## Ba5GaIr2O11 (space group Pnma)
r²SCAN results
hole effective mass along [010]: 2.0 m_e
effective mass of holes in the c direction: 5.6 m_e
hole effective mass along the a axis: 13 m_e

## γ-chlorpropamide (C10H13ClN2O3S)
r²SCAN+rVV10 results
mh* (3° from c*): 2.4 m_e
hole effective mass at 3° from the a axis: 6.8 m_e
hole effective mass along [010]: 39 m_e

## poitevinite (CuSO4·H2O)
r²SCAN+rVV10 results
m*h (6° off [111]): 11 m_e
m*h (19° off [1−11]): 32 m_e

## orthorhombic Ce2CoTiS5 (space group Cmc2_1)
r²SCAN results
hole effective mass along the a axis: 0.77 m_e
effective mass of holes in the c direction: 2.1 m_e
hole effective mass along [010]: 4.0 m_e

## monoclinic C15H17N3O5 (space group P2_1)
r²SCAN+rVV10 results
m*h (5° off [101]): 3.3 m_e
m*h (4° off [10−1]): 15 m_e
hole effective mass along [010]: 18 m_e

## TcF6 (space group Pnma)
r²SCAN+rVV10 results
effective mass of holes in the c direction: 5.5 m_e
hole effective mass along the a axis: 9.6 m_e
hole effective mass along [010]: 34 m_e

## monoclinic KSrCuH4 (space group P2_1/m)
r²SCAN results
hole effective mass along [010]: 2.3 m_e
hole effective mass at 4° from the a axis: 23 m_e

## monoclinic C10H6Ag2N10O6 (space group C2/c)
r²SCAN+rVV10 results
hole effective mass at 16° from the a axis: 4.0 m_e
hole effective mass along [010]: 7.3 m_e
mh* (16° from c*): 22 m_e

## monoclinic K3Gd(BH4)6 (space group P2_1/c)
r²SCAN results
mh* (13° from c*): 3.1 m_e
hole effective mass along [010]: 5.8 m_e
hole effective mass at 13° from the a axis: 6.3 m_e

## rhombohedral CsCo2InCl8 (space group R-3)
r²SCAN+U+rVV10 results
mh (∥ ab): 5.2 m_e

## C11H12Cl4CuN2 (space group C2/c)
r²SCAN+rVV10 results
hole effective mass along the a axis: 7.8 m_e
hole effective mass along [010]: 12 m_e

## CsCrP2Se7 (space group C2)
r²SCAN+rVV10 results
hole effective mass at 8° from the a axis: 3.8 m_e
mh* (8° from c*): 9.9 m_e
hole effective mass along [010]: 11 m_e

## tetragonal RbMgHF2 (space group P4/mmm)
r²SCAN results
mh (∥ ab): 2.4 m_e
effective mass of holes in the c direction: 2.2 m_e

## trigonal RbScVCl6 (space group P-31c)
r²SCAN+U+rVV10 results
mh (∥ ab): 44 m_e

## C12H38B4N2O6 (space group P-1)
r²SCAN+rVV10 results
hole mass 7° off the c-axis: 12 m_e
m*h (7° off [1−10]): 15 m_e
m*h (20° off [111]): 31 m_e

## monoclinic PrSCl (space group P2_1/c)
r²SCAN+rVV10 results
effective mass of holes in the c direction: 0.42 m_e
hole effective mass along [010]: 2.7 m_e